Simulation summary

NbCaO3 (P-1, No. 2) / r²SCAN / ρ 4.61 g/cm3 / decomposition energy (negative if stable) 98 meV atom⁻¹ / E_coh per atom 6.43 eV/atom
TiIr4Ge3 (I4/mmm) / r²SCAN / ρ 14.70 g/cm3 / average nearest-neighbour interatomic distance 2.664 angstrom / lattice constant a 4.520 angstrom / unit-cell parameter c 11.44 angstrom / average distance from the Ir site to its 8 nearest neighbors 2.674 angstrom
Ti3LaO6 (P-1, No. 2) / r2SCAN+U / ρ 5.46 g/cm3 / decomposition energy (negative if stable) 37 meV atom⁻¹
SnMoN2 (P-3m1) / r2SCAN+rVV10 / ρ 7.63 g/cm3 / decomposition energy (negative if stable) 91 meV atom⁻¹ / E_coh per atom 5.05 eV/atom / total DOS at the Fermi energy 0.11 per eV per atom
PtCs3P2 (C2/c, No. 15) / r2SCAN+rVV10 (remark: elastically unstable) / ρ 5.36 g/cm3
Zn4IrC3 (P-3m1, No. 164) / r²SCAN / ρ 7.51 g/cm3 / decomposition energy (negative if stable) 91 meV atom⁻¹ / E_coh per atom 4.55 eV/atom / total DOS at the Fermi energy 0.19 per eV per atom
Al5Sb4P (P21, No. 4) / r2SCAN+rVV10 / ρ 3.99 g/cm3 / decomposition energy (negative if stable) 25 meV atom⁻¹ / E_coh per atom 3.66 eV/atom
WLaO4 (I41/a, No. 88) / r²SCAN / ρ 7.482 g/cm3 / average nearest-neighbour interatomic distance 1.956 angstrom / lattice constant a 5.449 angstrom / unit-cell parameter c 11.56 angstrom / average distance from the W site to its 4 nearest neighbors 1.855 angstrom